* BaCeAu2Sn2 (space group P-3m1, No. 164): HSE06 calculated band gap 0.0 eV
* Au2AgSn (space group P4/mmm, No. 123): HSE06 calculated band gap 0.0 eV
* SrPdCu4 (space group F-43m): WC calculated band gap 0.0 eV
* Si0.75Cr0.25Se2 (space group P21/c), random alloy: HSE06 calculated band gap 0.7 eV
* lithium tetrahydroxyborate (space group Pbca, No. 61): HSE06 calculated band gap 7.6 eV
* KHfS2F (space group P21/m): HSE06 calculated band gap 2.8 eV
* Sr2BiBr (space group R-3m): HSE06 calculated band gap 1.1 eV
* ZrTi2C (space group Cmmm, No. 65): HSE06 calculated band gap 0.0 eV
* hexagonal InGaO3 (space group P6_3/mmc, No. 194), r2SCAN-optimized structure: QSGW with the vertex calculated band gap 4.7 eV [measured: InGaO3 (β-Ga2O3 type, C2/m): band gap 3.3 eV (approximate)]
* CrSbSe (space group P2_13, No. 198): HSE06 calculated band gap 1.0 eV
* neon (space group Pm-3n, No. 223): HSE06+D3 calculated band gap 14.4 eV [measured: Ne (solid): band gap 21.58 eV (from exciton series limit, J=3/2)]
* Au2Ag8Zn, (001)-oriented film, ~12 Å thick, indexed on the ordered crystal's axes, outermost Ag replaced by Cd: HSE06 calculated band gap 0.0 eV
* FrRbTe5 (space group Cm, No. 8): HSE06 calculated band gap 1.0 eV
* Hg2VO3(PO4) (space group Cm): HSE06 calculated band gap 3.4 eV
* ScInCrF6 (space group C2), (100) surface, 11.6 Å film: HSE06 calculated band gap 4.2 eV
* Hf2Pt3Cu3 (space group Pmmm, No. 47): HSE06 calculated band gap 0.0 eV